Calculated properties

r2SCAN run on GaTi4Se8 (space group R-3m) finished: Drude plasma energy ħΩ_p = 1.84 eV, Fermi velocity v_F (rms) = 2.82 ×10⁵ m/s, ρ·λ = 42.6 ×10⁻¹⁶ Ω m², minimum unscreened plasma frequency = 0.74 eV, maximum plasma frequency = 2.19 eV, ρλ product along the best axis = 30.4 ×10⁻¹⁶ Ω m²
GFN1-xTB (tight binding) run on ordered AlAs0.8Sb0.2 (space group I-4m2) finished: minimum optical phonon frequency ω_min at the Γ point (imaginary modes negative) = -33.48 1/cm
r2SCAN run on CaTiRh (space group P4/nmm) finished: CIE 1976 lightness = 69, CIELAB a* = 2, CIELAB b* (+ yellow, − blue) = -7, C* = 8
HSE06+D3(BJ) run on C6H9N3S2 (space group P21), (001)-plane biaxial strain: +3%, cell clamped out of plane (remark: doubtful: the cell isn't fully relaxed) finished: calculated minimum vertical band gap = 2.925 eV, hole effective mass (harmonic mean over directions) = 3.485 mₑ, energy difference ΔE with respect to the unstrained lattice = 0.983 meV/atom, average in-plane stress (tensile positive) = 0.346 GPa
r2SCAN run on BaSbAsO6 (space group P312) finished: m_e* = 0.46 mₑ
r2SCAN run on SrAu6Si (space group R-3m) finished: Drude plasma energy ħΩ_p = 4.90 eV, Fermi velocity v_F (rms) = 7.26 ×10⁵ m/s, ρ·λ = 16.1 ×10⁻¹⁶ Ω m², minimum unscreened plasma frequency = 3.76 eV, maximum plasma frequency = 5.38 eV, ρλ product along the best axis = 14.2 ×10⁻¹⁶ Ω m²
r2SCAN with spin–orbit coupling run on CaMg5Bi4 (space group P-3m1), hole carriers (remark: The undoped crystal's own electrons and holes change the coefficient by 10 μV/K or more up to 10¹⁹ per cm³ at 300 K, up to 10²⁰ at 600 K and up to 10²⁰ at 900 K, and the second set's often at heavier doping and lower temperature too. Those values, of which some even have their sign reversed, hang on the gap, and on giving electrons and holes the same relaxation time. r2SCAN usually makes a gap too narrow. HSE06 gives these bands no gap) finished: thermopower at 900 K for a doping level of 1e+18 cm⁻³ = -77 uV/K
r2SCAN run on rutile GeO2, germanium monovacancy adjacent to an antimony-for-germanium substitution (remark: v_Ge(-4) may not be converged; v_Ge can rearrange into a lower defect) finished: pairing energy for Sb_Ge^{1+} + V_Ge^{4-} ⇌ (Sb_Ge-V_Ge)^{3-} (positive if bound) = 1.87 eV